Simulation summary

r2SCAN predicts that Co3La4 (R-3m) has an average La Bader charge of 1.00 e and an average Co Bader charge of -1.33 e.

r2SCAN+U gives SnMn2MgO6 (R3) a net μ_spin (SOC) of 8.00 μB per formula unit.